ZnRhIrTa in I-4m2, +1.5% uniaxial deformation along [001], cell otherwise fixed | LDA | electronic density of states near the Fermi level (within about 0.2 eV) 0.317 states/eV per atom | mean magnitude of the group velocity on the Fermi surface 6.968 10⁵ m/s | elastic strain energy 3.670 meV per atom | axial stress under uniaxial loading (tensile positive) 5.439 GPa
CoMgAs(110) surface in Pnma, film thickness 6.7 Å | r²SCAN (remark: doubtful) | electronic density of states near the Fermi level (within about 0.2 eV) 0.290 states/eV per atom | spin polarisation near the Fermi level 50.24 % | largest atomic spin magnetic moment 1.612 Bohr magnetons